* AgPdSnSe4 [Imma]: DFT (r2SCAN) unit cell volume 671.7 Å³, number of formula units Z 4
* Y2BiSc3O9 [P63cm]: DFT (r2SCAN) cell volume (30 atoms) 410.7 Å³
* ScInN2 [P4/mmm]: DFT-PBE volume of the unit cell 49.36 Å³, number of formula units Z 1
* CaPt5 [P6/mmm]: DFT (LDA) unit cell volume (Z = 1) 105.1 Å³
* gallium mononitride (GaN) [P6_3/mmc]: DFT-PBE cell volume (Z = 2) 39.87 Å³, volume per atom 9.968 Å³
* spinel cadmium indium oxide [Fd-3m]: DFT-PBE unit cell volume 808.6 Å³, number of atoms in the cell 56
* HgBrF [Pnma]: HSEsol unit cell volume 297.2 Å³, number of atoms in the cell 12, volume per atom 24.77 Å³
* Sr2Mg2Au2Si3Ge [C2]: r²SCAN+SOC cell volume V 413.2 Å³, number of formula units Z 2
* CuAl2PSe2 [F222]: DFT-PBEsol (remark: doubtful: it relaxed to a cell whose proportions differ from the given one's by over 8%) unit cell volume (Z = 4) 506.5 Å³
* CdHg6S7 [R3m]: SevenNet-0 (machine-learned potential) volume of the unit cell (hexagonal axes, 42 atoms) 1135 Å³
* Ba2RuO3(BO3) [R3m]: DFT (r2SCAN) unit cell volume (hexagonal axes, Z = 3) 415.2 Å³
* nickel(II) stannate (NiSnO3) [R3c]: DFT-PBEsol unit-cell volume (hexagonal axes) 326.6 Å³, number of atoms in the cell 30, volume per atom 10.89 Å³